Computed values

At the r2SCAN level, FeWO3F3 [R3] shows a net moment of 0.00 μB/formula unit.
At the HSE06 level, KNdO2 [R-3m] (remark: other calculations of this phase find no net moment) shows a magnetic moment of 3.0 μB per formula unit.